Computed values

compound & space group & system & functional & result \\
\hline
CeNF & P4/nmm, No. 129 & at a temperature of 300 K & r2SCAN meta-GGA & median MFP of heat-carrying phonons 7.1 nm; median group speed of heat-conducting phonon modes 3.1 km s⁻¹; median τ$_{ph}$ (heat carriers) 3.3 ps \\
In$_{5}$AlN$_{3}$As$_{3}$ & P3m1, No. 156 & - & HSE06 hybrid DFT & electronic DOS in a window of about ±0.4 eV centered on the Fermi energy 0.061 states/eV per atom \\
Mn$_{5}$P$_{4}$ & I4/m, No. 87 & - & r2SCAN meta-GGA & average partial charge on manganese by Bader partitioning 0.79 e; average partial charge on phosphorus by Bader partitioning -0.99 e \\
Mg$_{4}$ZnSe$_{5}$ & R3m, No. 160 & - & strained cells' levels (r2SCAN, without spin-orbit coupling) & conduction-band deformation potential 3.1 eV \\
K$_{2}$GeAs$_{2}$ & Ibam, No. 72 & - & r2SCAN+rVV10 and r2SCAN & electron–LO-phonon coupling constant α$_{e}$ 1.83; polaron binding energy E$_{pol}$ (electron) 38 meV; electron polaron mass 1.6 m_e; hole Fröhlich parameter α$_{h}$ 2.00; hole-polaron binding energy E$_{b}$ 41 meV; hole polaron effective mass 1.7 m_e \\
Y$_{2}$Cu$_{3}$Si & Fmmm, No. 69 & neutral yttrium-site vacancy (next to 8 Cu and 4 Si), 36 atoms per supercell, pure elements as reference & PET-MAD-S 1.6 (machine-learned potential) & formation enthalpy 3.9 eV \\
Sn$_{2}$(PO$_{4}$)F & P$\bar{4}$2$_{1}$m, No. 113 & - & r2SCAN+rVV10 & net magnetic moment μ 0.0 μ_B/atom \\
EuGeSbO$_{6}$ & P312, No. 149 & - & r2SCAN meta-GGA & mean atoms-in-molecules (AIM) basin volume for Eu 15.7 Å^3; mean atoms-in-molecules (AIM) basin volume for Ge 6.1 Å^3; mean atoms-in-molecules (AIM) basin volume for Sb 8.9 Å^3; mean atoms-in-molecules (AIM) basin volume for O 13.7 Å^3 \\
Cd$_{6}$BeCoCr$_{16}$S$_{32}$ & P3m1, No. 156 & - & HSE06 hybrid DFT & crystallographic density D$_{x}$ 4.09 g/cm3; signed distance to the hull of all other phases (positive above) 20 meV atom⁻¹ \\
Sc$_{2}$RuNi & P4/mmm, No. 123 & - & PBEsol+DMFT & maximum dynamically screened moment of a d shell in the paramagnetic state 0.038 Bohr magnetons; largest instantaneous d-shell moment m$_{inst}$ 1.424 Bohr magnetons; effective mass enhancement 1.091 \\
NbMoAl$_{6}$ & P4/mmm, No. 123 & - & rVV10 & atomic volume 16 Å³ per atom \\
PbSi$_{7}$ & Cm, No. 8 & - & r2SCAN meta-GGA & crystallographic density D$_{x}$ 3.788 g/cm3; average nearest-neighbor distance 2.380 Å; cell parameter a 13.16 Å; cell length b 3.960 Å; c 6.891 Å; lattice angle β of the conventional cell 99.79 deg \\